DFT results

r2SCAN run on Pd2FeAl (I4/mmm) finished: unit-cell volume = 112.5 Å³, number of atoms in the cell = 8
HSE06 run on kotulskite (PdTe) finished: unit cell volume (4 atoms) = 85.32 Å³